Cu4GaSr2Zn3 (P-4m2) was studied in r2SCAN meta-GGA, where its convex hull distance ΔE_hull equals 65 meV/atom, its atomisation energy per atom equals 2.81 eV atom⁻¹, its D(E_F) equals 0.43 per eV per atom, its band value of the electronic specific heat coefficient equals 10.2 mJ/(mol K²) and its crystallographic density D_x equals 6.18 g cm⁻³.

cubic lithium bismuthide (Li3Bi) was studied in r2SCAN meta-GGA, where its isochoric molar heat capacity at 50 K equals 26.0 J/(mol K), its isochoric molar heat capacity at 100 K equals 50.8 J/(mol K), its isochoric molar heat capacity at 200 K equals 79.6 J/(mol K), its isochoric molar heat capacity at 298 K equals 89.6 J/(mol K), its isochoric molar heat capacity at 600 K equals 97.2 J/(mol K) and its isochoric molar heat capacity at 1000 K equals 98.8 J/(mol K).

Experiment gives CoSi2 (Fm-3m) a Sommerfeld coefficient of 3.69 mJ/(mol K²) (low-temperature specific heat). CoSi2 (P6/mmm) was studied in PBEsol+DMFT, where its electronic specific heat coefficient equals 10.440 mJ/(mol K²).

Ag4CaMgO4 (C2221) was studied in a learned potential, harmonic, at constant volume, without any electrons' part, on a structure that the potential relaxed and DFT didn't, where its harmonic heat capacity at 298 K by a learned potential equals 209 J/(mol K).

Within r2SCAN meta-GGA, Ni5P3Y (Cmcm) is found to have a convex hull distance ΔE_hull of 23 meV/atom, an atomisation energy per atom of 5.00 eV atom⁻¹, a D(E_F) of 0.53 per eV per atom, a band value of the electronic specific heat coefficient of 11.25 mJ/(mol K²) and a crystallographic density D_x of 6.82 g cm⁻³.

Within PBEsol+DMFT, RuP (Pnma) (at 12 GPa) is found to have an electronic specific heat coefficient of 3.424 mJ/(mol K²).

Within r2SCAN+rVV10, I-copper tungsten sulfide (Cu2WS4) is found to have a phonon contribution to the entropy (T = 50 K) of 26.6 J/(mol K), a phonon contribution to the entropy (T = 100 K) of 71.4 J/(mol K), a phonon contribution to the entropy (T = 200 K) of 150.5 J/(mol K), a phonon contribution to the entropy (T = 298 K) of 209.3 J/(mol K), a phonon contribution to the entropy (T = 600 K) of 323.4 J/(mol K) and a phonon contribution to the entropy (T = 1000 K) of 410.9 J/(mol K).

In the lab, VO (B1, Fm-3m) shows a standard entropy of 38.9 J/(mol K) (298 K). VO (vanadium monoxide) (Pmmn) was studied in r2SCAN+U, where its phonon contribution to the entropy (T = 50 K) equals 0.8 J/(mol K), its phonon contribution to the entropy (T = 100 K) equals 5.2 J/(mol K), its phonon contribution to the entropy (T = 200 K) equals 20.0 J/(mol K), its phonon contribution to the entropy (T = 298 K) equals 34.0 J/(mol K), its phonon contribution to the entropy (T = 600 K) equals 64.4 J/(mol K) and its phonon contribution to the entropy (T = 1000 K) equals 89.0 J/(mol K).

Fe74Sn26 glass was studied in r2SCAN meta-GGA (remark: a learned potential made the glass; some cells are partly ordered), where its vibrational entropy (300 K) equals 4.20 k_B per atom and its zero-point energy (ZPE) equals 30.4 meV/atom.

Within r2SCAN meta-GGA, ZrNbW6 (P4/mmm) is found to have a convex hull distance ΔE_hull of 106 meV/atom, an atomisation energy per atom of 7.47 eV atom⁻¹, a D(E_F) of 0.49 per eV per atom, a band value of the electronic specific heat coefficient of 9.20 mJ/(mol K²), a crystallographic density D_x of 16.08 g cm⁻³ and a formation enthalpy with spin-orbit coupling of 0.033 eV atom⁻¹.

Ag8InZn4 (C2/m) was studied in r2SCAN meta-GGA, where its convex hull distance ΔE_hull equals 30 meV/atom, its atomisation energy per atom equals 2.42 eV atom⁻¹, its D(E_F) equals 0.24 per eV per atom, its band value of the electronic specific heat coefficient equals 7.4 mJ/(mol K²) and its crystallographic density D_x equals 9.51 g cm⁻³.

In the lab, Ni (Fm-3m) shows a Sommerfeld coefficient of 7 mJ/(mol K²) (ferromagnetic state, below Curie temperature). hcp Ni (P63/mmc) was studied in PBEsol+DMFT, where its electronic specific heat coefficient equals 27.06 mJ/(mol K²).

As2CoCr (P-3m1) was studied in r2SCAN meta-GGA, where its convex hull distance ΔE_hull equals 14 meV/atom, its atomisation energy per atom equals 3.78 eV atom⁻¹, its D(E_F) equals 0.39 per eV per atom, its band value of the electronic specific heat coefficient equals 3.68 mJ/(mol K²) and its crystallographic density D_x equals 7.18 g cm⁻³.

Within r2SCAN meta-GGA, AuCd5Li6 (Immm) is found to have a convex hull distance ΔE_hull of 24 meV/atom, an atomisation energy per atom of 1.81 eV atom⁻¹, a D(E_F) of 0.29 per eV per atom, a band value of the electronic specific heat coefficient of 8.3 mJ/(mol K²), a crystallographic density D_x of 6.45 g cm⁻³ and a formation enthalpy with spin-orbit coupling of -0.295 eV atom⁻¹.

Ca2Rh2Si (C2/c) was studied in r2SCAN meta-GGA, where its convex hull distance ΔE_hull equals 0.0 meV/atom, its atomisation energy per atom equals 4.72 eV atom⁻¹, its D(E_F) equals 0.50 per eV per atom, its band value of the electronic specific heat coefficient equals 5.90 mJ/(mol K²) and its crystallographic density D_x equals 5.19 g cm⁻³.

Within r2SCAN+rVV10, Cs2AgVS4 (Fddd) is found to have a phonon contribution to the entropy (T = 50 K) of 65.6 J/(mol K), a phonon contribution to the entropy (T = 100 K) of 138.4 J/(mol K), a phonon contribution to the entropy (T = 200 K) of 241.6 J/(mol K), a phonon contribution to the entropy (T = 298 K) of 311.2 J/(mol K), a phonon contribution to the entropy (T = 600 K) of 444.0 J/(mol K) and a phonon contribution to the entropy (T = 1000 K) of 544.0 J/(mol K).

Al3CuLa (I4mm) was studied in r2SCAN meta-GGA, where its phonon contribution to the entropy (T = 50 K) equals 11.0 J/(mol K), its phonon contribution to the entropy (T = 100 K) equals 42.5 J/(mol K), its phonon contribution to the entropy (T = 200 K) equals 102.5 J/(mol K), its phonon contribution to the entropy (T = 298 K) equals 146.0 J/(mol K), its phonon contribution to the entropy (T = 600 K) equals 229.0 J/(mol K) and its phonon contribution to the entropy (T = 1000 K) equals 292.0 J/(mol K).

V2Pt3S4Se6 (P3m1) (-0.75% biaxial strain in the (0001) plane) was studied in PBEsol+DMFT, where its electronic specific heat coefficient equals 100.88 mJ/(mol K²).

Within r2SCAN meta-GGA, Ba2In2O5 (barium indate) (Pmm2) is found to have an isochoric molar heat capacity at 50 K of 52.2 J/(mol K), an isochoric molar heat capacity at 100 K of 112.5 J/(mol K), an isochoric molar heat capacity at 200 K of 170.1 J/(mol K), an isochoric molar heat capacity at 298 K of 193.5 J/(mol K), an isochoric molar heat capacity at 600 K of 215.1 J/(mol K) and an isochoric molar heat capacity at 1000 K of 221.4 J/(mol K).

B5N4P (I-4) was studied in r2SCAN meta-GGA, where its lowest ω_opt(Γ) (< 0 if imaginary) equals 513.4 cm-1, its mean linear thermal expansivity at 300 K equals 2.481 ppm/°C, its basal-plane linear expansion coefficient α_⊥ at 300 K equals 2.498 ppm/°C, its CTE ∥ c at 300 K equals 2.445 ppm/°C, its Grüneisen constant γ at 300 K equals 0.950 and its molar heat capacity at constant pressure and 300 K equals 102.8 J/(mol K).

Within r2SCAN+U, CoO8RbTc2 (P-3) is found to have a convex hull distance ΔE_hull of 64 meV/atom, a D(E_F) of 0.41 per eV per atom, a band value of the electronic specific heat coefficient of 11.5 mJ/(mol K²) and a crystallographic density D_x of 3.96 g cm⁻³.

Within PBEsol+DMFT, Cr6Zr7 (R-3m) (same cell size and shape as Ta7Cr6) is found to have an electronic specific heat coefficient of 37.84 mJ/(mol K²).

Within r2SCAN meta-GGA, ScZr2FeCu2Al3 (Amm2) is found to have a convex hull distance ΔE_hull of 65 meV/atom, an atomisation energy per atom of 4.70 eV atom⁻¹, a D(E_F) of 0.56 per eV per atom, a band value of the electronic specific heat coefficient of 11.88 mJ/(mol K²) and a crystallographic density D_x of 5.48 g cm⁻³.

TaNbS4 (P-3m1) was studied in PBEsol+DMFT, where its electronic specific heat coefficient equals 13.110 mJ/(mol K²).